DFT results

[r²SCAN] Sr2CuZn3Sn4 (P-4m2, no. 115), tin-119 Mössbauer spectra: mean IS (vs. CaSnO3 or SnO2) = 2.02 mm/s
[r²SCAN] Pr3Au6Sn5 (Pmmn, no. 59), tin-119 Mössbauer spectra: mean IS (vs. CaSnO3 or SnO2) = 1.90 mm/s
[r²SCAN] Sr2ScRh4Sn3 (P-4m2, no. 115), tin-119 Mössbauer spectra: mean IS (vs. CaSnO3 or SnO2) = 1.69 mm/s